Calculated properties

At the DFT (r2SCAN) level, Ni3PtSi4 (P21/m, no. 11) shows a mean linear expansion coefficient α at 100 K of 4.5 ppm/°C, a mean linear expansion coefficient α at 200 K of 8.1 ppm/°C, a mean linear expansion coefficient α at 300 K of 9.4 ppm/°C, a mean linear expansion coefficient α at 400 K of 9.9 ppm/°C, a mean linear expansion coefficient α at 500 K of 10.2 ppm/°C and a mean linear expansion coefficient α at 700 K of 10.5 ppm/°C.
At the DFT (r2SCAN) level, shandite Co3In2S2 shows a mean linear expansion coefficient α at 100 K of 10.0 ppm/°C, a mean linear expansion coefficient α at 200 K of 13.8 ppm/°C, a mean linear expansion coefficient α at 300 K of 14.9 ppm/°C, a mean linear expansion coefficient α at 400 K of 15.4 ppm/°C, a mean linear expansion coefficient α at 500 K of 15.6 ppm/°C and a mean linear expansion coefficient α at 700 K of 15.9 ppm/°C.
According to DFT (r2SCAN), γ′-Cu3Al has a mean linear expansion coefficient α at 100 K of 8.8 ppm/°C, a mean linear expansion coefficient α at 200 K of 13.2 ppm/°C, a mean linear expansion coefficient α at 300 K of 14.4 ppm/°C, a mean linear expansion coefficient α at 400 K of 14.9 ppm/°C, a mean linear expansion coefficient α at 500 K of 15.1 ppm/°C and a mean linear expansion coefficient α at 700 K of 15.4 ppm/°C.
At the DFT (r2SCAN) level, MoRu3 (P-6m2, no. 187) shows a mean linear expansion coefficient α at 1000 K of 7.8 ppm/°C and a mean linear expansion coefficient α at 1300 K of 7.9 ppm/°C.